r²SCAN gives Mg3As2 [Ia-3] a vibrational free energy F_vib at T = 50 K of 36 meV/atom, a vibrational free energy F_vib at T = 100 K of 33 meV/atom, a vibrational free energy F_vib at T = 200 K of 18 meV/atom, a vibrational free energy F_vib at T = 298 K of -9 meV/atom, a vibrational free energy F_vib at T = 600 K of -131 meV/atom and a vibrational free energy F_vib at T = 1000 K of -352 meV/atom. r²SCAN gives KGa [Pnma] a shear modulus μ of 7.8 GPa, a modulus of elasticity of 20.2 GPa, a Poisson ratio of 0.30, a mass per unit volume of 2.52 g/cc, a bulk modulus −V(∂P/∂V) of 15.5 GPa and an AU of 8.0. r²SCAN predicts that Mg2Sc2Cu [I4/mmm] (under uniaxial strain of -1.5% in the [100] direction) has a minimum optical phonon frequency ω_min at the Γ point (imaginary modes negative) of 125.6 cm⁻¹. GGA-PBEsol gives inverse Heusler Mn2CoGe (ε = +3.6% along [110], all other strain components zero) (remark: doubtful) a near-Fermi-level density of states (DOS, window half-width ≈ 0.2 eV) of 0.840 states/eV per atom, a ⟨vF⟩ of 1.232 10⁵ m/s, a spin polarisation in the vicinity of the Fermi level of 95.28 %, a largest local spin magnetic moment μ_spin of 2.729 μ_B, an E(ε) − E(0) of 15.84 meV/atom and a uniaxial stress (tension positive) of 12.01 GPa. r²SCAN predicts that Cs4Pb3Cl10 [I4/mmm] has a non-SOC r2SCAN band gap of 2.63 eV. HSE06 predicts that a Mn-for-In substitution in a-In2O3 (⟨…⟩ over sites) (remark: this method failed its lab check; a learned potential made the glass; often metastable) has an acceptor level (0/1−) above Ev of 2.71 eV and an acceptor level (0/1−) below Ec of -0.59 eV. r²SCAN+U gives MnCr2TeO8 [Cmmm] (T = 600 K) a lattice thermal conductivity (kL) of 16 W m-1 K-1, a lattice thermal conductivity κl in the absence of isotopic disorder of 16 W m-1 K-1, a lattice thermal conductivity κL for 100 nm grains of 11 W m-1 K-1, a lattice heat diffusivity of 4.2 mm²/s, a ρc_v of 3.70 MJ/(m³ K) and a heat-capacity-weighted anharmonic phonon linewidth as a percentage of frequency of 1.5. r²SCAN gives the (311) surface of Gd2ZnO4 [C2/m] (ending in half a plane of Gd2ZnO over half a plane of O, half a plane of O, half a plane of Gd2ZnO and Gd2ZnO) a surface relaxation Δz of the outer Zn atoms (relative to the slab center, outward positive) of -0.38 Å, a surface relaxation Δz of the outer O atoms (relative to the slab center, outward positive) of -0.18 Å and a surface relaxation Δz of the outer Gd atoms (relative to the slab center, outward positive) of -0.28 Å. r²SCAN+rVV10 gives the barium metasilicate (001) (P2_12_12_1)/AlInAs2(100) (P-4m2) [zincblende (110)] interface a work per unit area to separate the interface into two free surfaces of 0.670 J/m^2, a minimum distance across the interface d_min of 1.79 Å and an interfacial dipole energy of -2.12 eV. HSE06 gives Tl5BiTe4 [C2/m] a calculated Eg^dir of 0.87 eV and a calculated Eg (with SOC) of 0.32 eV. r²SCAN gives CaGeF4 [Amm2] an enthalpy of formation of -3.1 eV/atom. r²SCAN predicts that Ba2Zn2Ge [C2/m] has a Bader volume averaged over Ba sites of 31.4 Å³, a Bader volume averaged over Zn sites of 29.7 Å³ and a Bader volume averaged over Ge sites of 32.8 Å³. r²SCAN predicts that AuIrS2 [P6_3/mmc] has an enthalpy of formation of -0.4 eV/atom. r²SCAN+rVV10 predicts that IrAsCl2 [P3m1] has a ΔE_hull of 45 meV/atom, a cohesive energy per atom of 3.99 eV/atom, a mass per unit volume of 6.44 g/cc and an E_form (SOC) of -0.658 eV/atom. r²SCAN predicts that HfTaNb14 [Cmmm] has a C_abs/V of a small sphere in water (400–700 nm) of 14 μm²/μm³ and a C_abs/V of a small sphere in water (700–1350 nm) of 3.8 μm²/μm³. r²SCAN gives Sc3PS2 [P-3m1] a Re εr at 633 nm wavelength of 0.99 and an absorptive part ε2 of the complex permittivity for 633 nm light of 2.3.